DFT results

vdW-DF-cx gives tin dioxide (SnO₂) (P4₂/nmc, no. 137) a cell volume V (Z = 2) of 70.63 Å³. PBEsol gives HfZr3O8 (C2/m) a cell volume V of 303.6 Å³ and a number of formula units Z of 2. PET-OMat-S+D3(BJ) (machine-learned potential) predicts that hexagonal lanthanum oxysulfide has a cell volume V of 97.05 Å³ and a number of atoms in the cell of 5. r²SCAN predicts that GaN₄Sc₂Y (Pmmm, no. 47) has a cell volume V (8 atoms) of 94.57 Å³ and a volume per atom of 11.82 Å³. r²SCAN gives F₆SrTe (P2₁2₁2₁, no. 19) a cell volume V of 514.6 Å³ and a number of atoms in the cell of 32. PET-OMat-S (machine-learned potential) gives NbSi₄Ti (F222, no. 22) a cell volume V (Z = 4) of 348.1 Å³. PBEsol gives CaGa₂Li₃ (Cmcm, no. 63) a cell volume V (Z = 4) of 458.2 Å³. HSE06 gives K₂LuS₄Sc (P3̄m1, no. 164) a cell volume V (8 atoms) of 191.8 Å³. optB88-vdW predicts that AlGaIn₂Sb₄ (Pm, no. 6) has a cell volume V (8 atoms) of 268.1 Å³. SevenNet-l3i5 (machine-learned potential) gives Al₂As₄In₃N (Imm2, no. 44) a cell volume V of 477.2 Å³ and a number of formula units Z of 2. PBEsol predicts that Cu₂Pd₁₀ReTi₃ (Pmmm, no. 47) has a cell volume V (Z = 1) of 227.6 Å³. r2SCAN+rVV10 predicts that Ac₃S₃Sb (R3c, no. 161) has a cell volume V (hexagonal axes, Z = 6) of 1205 Å³. rev-vdW-DF2 gives PdGeS3 (C2/m) a cell volume V (20 atoms) of 430.8 Å³. r²SCAN predicts that zirconium monogermanide (ZrGe) (Fm3̄m, no. 225) has a cell volume V (8 atoms) of 164.1 Å³. r²SCAN predicts that Ca₄Na (P6₃/mmc, no. 194) has a cell volume V of 426.3 Å³ and a number of atoms in the cell of 10. r²SCAN predicts that NaCaP (P-62m) has a cell volume V (Z = 3) of 203.6 Å³.